Computed values

Crystal & Symmetry & Case & Functional & Remark & Result \\
\hline
anticotunnite Mg$_{2}$Si(001) slab & - & Mg-terminated, with Si beneath & r2SCAN meta-GGA & - & surface energy 0.81 J/m^2 \\
CdZn5SSe5 & P3m1 & In substituting for Zn (site 1 of 5), 1 in 15 & r2SCAN+rVV10 & doubtful: the moment doesn't fit the electron count, so bands are partly filled on this k-mesh & total spin magnetic moment of the cell 0.875 μB; maximum local spin moment 0.208 μB \\
3C-SiC & F-43m & $\mathrm{O_{C}}$ center & HSE06 hybrid DFT & shallow levels aren't counted & maximum stable defect charge q 2 e; most negative stable charge state 0 e \\
WMoSe4 & Cmm2 & Re on Mo's site & r2SCAN+rVV10 with HSE06 band edges & - & (+/0) charge transition level above the VBM 1.30 eV; (+/0) charge transition level below the CBM 0.20 eV \\
Ir2FeGa & Fm-3m & - & r2SCAN meta-GGA & - & 4p-projected electron count per Ga site in the occupied bands 2.5; occupied Ga 4p band center relative to the Fermi level -5.33 eV \\
Fd-3m ZnGa2O4(100) on F-43m InP(100), fit 2 & - & - & r2SCAN+rVV10 & - & shortest distance across the interface 2.14 Å; dipole potential step across the interface 0.00304 eV \\
cubic Cr$_{2}$ZnSe$_{2}$S$_{2}$ & F-43m & - & r2SCAN meta-GGA & - & energy offset ΔE to the next same-spin valence band 0.00 eV \\
Sr(BF4)(PF6) & P-62m & - & r2SCAN meta-GGA & - & mean optical dielectric constant 1.87 \\